Calculated properties

C9H4Br3N [P21/c] | r2SCAN+rVV10 | field gradient Vzz (N): -9.57 ×10²¹ V/m² | field gradient's asymmetry (N): 0.25 | quadrupole coupling size (N): 4.73 MHz | highest NQR line (N): 3.84 MHz
C₁₀H₁₆B₂Cl₆P₂ [#36] | r2SCAN+rVV10 | field gradient Vzz (P): -4.04 ×10²¹ V/m² | field gradient's asymmetry (P): 0.44
AgPuH₂Br₈ [#2] | r2SCAN+rVV10 | field gradient Vzz (Ag): -10.2 ×10²¹ V/m² | field gradient's asymmetry (Ag): 0.19 | field gradient Vzz (H): 1.63 ×10²¹ V/m² | field gradient's asymmetry (H): 0.03 | quadrupole coupling size (H): 0.113 MHz | highest NQR line (H): 0.086 MHz
Ag₆InSb [#187] | DFT (r2SCAN) | field gradient Vzz (In): 0.19 ×10²¹ V/m² | field gradient's asymmetry (In): 0.00 | quadrupole coupling size (In): 3.52 MHz | highest NQR line (In): 0.586 MHz | field gradient Vzz (Sb): -6.00 ×10²¹ V/m² | field gradient's asymmetry (Sb): 0.00
Pb₃Zn₃PoO₆(PO₄)₂ [#150] | DFT (r2SCAN) | field gradient Vzz (P): -1.79 ×10²¹ V/m² | field gradient's asymmetry (P): 0.00 | field gradient Vzz (Po): 0.95 ×10²¹ V/m² | field gradient's asymmetry (Po): 0.00
CeMg2Ni9 [R-3m] | DFT (r2SCAN) | field gradient Vzz (Mg): 0.07 ×10²¹ V/m² | field gradient's asymmetry (Mg): 0.00 | quadrupole coupling size (Mg): 0.353 MHz | highest NQR line (Mg): 0.106 MHz
Nb₂CoPt [#123] | DFT (r2SCAN) | field gradient Vzz (Nb): 2.24 ×10²¹ V/m² | quadrupole coupling size (Nb): 17.4 MHz | highest NQR line (Nb): 2.83 MHz | field gradient's asymmetry (Co): 0.00
Sr₂LaF₈ [#71] | DFT (r2SCAN) | field gradient Vzz (Sr): -0.36 ×10²¹ V/m² | field gradient's asymmetry (Sr): 0.59 | quadrupole coupling size (Sr): 2.66 MHz | highest NQR line (Sr): 0.431 MHz | field gradient Vzz (La): 17.0 ×10²¹ V/m² | field gradient's asymmetry (La): 0.29
Pt₂B [#194] | DFT (r2SCAN) | field gradient Vzz (B): -0.26 ×10²¹ V/m² | field gradient's asymmetry (B): 0.00 | quadrupole coupling size (B): 0.256 MHz | highest NQR line (B): 0.128 MHz
SrPb2Br6 [C2/m] | r2SCAN+rVV10 | field gradient Vzz (Sr): 3.65 ×10²¹ V/m² | field gradient's asymmetry (Sr): 0.39 | quadrupole coupling size (Sr): 26.9 MHz | highest NQR line (Sr): 4.42 MHz | field gradient Vzz (Pb): 4.03 ×10²¹ V/m² | field gradient's asymmetry (Pb): 0.39
Pt₅AgSi [#123] | DFT (r2SCAN) | field gradient Vzz (Ag): 1.51 ×10²¹ V/m² | field gradient's asymmetry (Ag): 0.00 | field gradient's asymmetry (Si): 0.00
C₁₈H₂₀CuN₆O₁₀ [#2] | r2SCAN+rVV10 | field gradient Vzz (Cu): -8.37 ×10²¹ V/m² | field gradient's asymmetry (Cu): 0.39 | quadrupole coupling size (Cu): 44.5 MHz | highest NQR line (Cu): 22.8 MHz
CsCd₂Cl₅ [#63] | r2SCAN+rVV10 | field gradient Vzz (Cs): -5.18 ×10²¹ V/m² | field gradient's asymmetry (Cs): 0.29 | quadrupole coupling size (Cs): 0.430 MHz | highest NQR line (Cs): 0.091 MHz | field gradient Vzz (Cd): 9.54 ×10²¹ V/m² | field gradient's asymmetry (Cd): 0.46
CsAgZnCl₅ [#15] | r2SCAN+rVV10 | field gradient Vzz (Zn): -3.59 ×10²¹ V/m² | field gradient's asymmetry (Zn): 0.72 | quadrupole coupling size (Zn): 10.6 MHz | highest NQR line (Zn): 2.93 MHz
ReTeSCl₄ [#82] | r2SCAN+rVV10 | field gradient Vzz (Re): -6.51 ×10²¹ V/m² | field gradient's asymmetry (Re): 0.51 | quadrupole coupling size (Re): 305 MHz | highest NQR line (Re): 87.5 MHz | field gradient Vzz (Te): -93.4 ×10²¹ V/m² | field gradient's asymmetry (Te): 0.15
NbNiIrAl [#119] | DFT (r2SCAN) | field gradient Vzz (Nb): 3.26 ×10²¹ V/m² | field gradient's asymmetry (Nb): 0.00 | quadrupole coupling size (Nb): 25.2 MHz | highest NQR line (Nb): 4.20 MHz | field gradient Vzz (Ni): -7.01 ×10²¹ V/m² | field gradient's asymmetry (Ni): 0.00